Simulation summary

With DFT (r2SCAN), we obtain for monoclinic Sr2ZnRuO6 (strontium zinc ruthenium oxide) (C2/m) a magnetic moment at the Ru site of 1.08 μ_B.
With DFT (r2SCAN), we obtain for tetragonal SrCrNiP2 (strontium chromium nickel phosphide) (I-4m2) a magnetic moment at the Cr site of 2.27 μ_B, a magnetic moment at the Ni site of -0.44 μ_B and a magnetic moment at the P site of -0.11 μ_B.